Calculated properties

According to r2SCAN+DMFT at 600 K with a fixed double counting, paramagnetic, D03 GaFe3 (double counting: fixed, bands: r2scan, kelvin: 600) has a paramagnet's gap by DMFT of 0.0 eV, a paramagnet's largest lasting local moment along one axis by DMFT of 2.32 μB and a largest instantaneous local moment along one axis by DMFT of 2.62 μB.
According to r2SCAN+DMFT at 600 K, paramagnetic, V2LaNaO5F in No. 51 (double counting: following, bands: r2scan, kelvin: 600) has a paramagnet's gap by DMFT of 0.0 eV, a paramagnet's largest lasting local moment along one axis by DMFT of 1.11 μB and a largest instantaneous local moment along one axis by DMFT of 1.77 μB.
At the PBEsol+DMFT at 600 K, paramagnetic level, V2Ti2Sr3NaN8 in No. 99 (double counting: following, bands: pbesol, kelvin: 600) shows a paramagnet's gap by DMFT of 0.0 eV, a mass enhancement by DMFT of 1.74, an electronic heat capacity coefficient γ by DMFT, per formula unit of 12.7 mJ/(mol K²), a paramagnet's largest lasting local moment along one axis by DMFT of 0.50 μB and a largest instantaneous local moment along one axis by DMFT of 1.67 μB.
At the PBEsol+DMFT at 600 K with a fixed double counting, paramagnetic level, TiZrAs2 in No. 186 shows a paramagnet's gap by DMFT of 0.0 eV, a mass enhancement by DMFT of 1.16, an electronic heat capacity coefficient γ by DMFT, per formula unit of 4.6 mJ/(mol K²), a largest instantaneous local moment along one axis by DMFT of 1.62 μB and a paramagnet's largest lasting local moment along one axis by DMFT of 0.17 μB.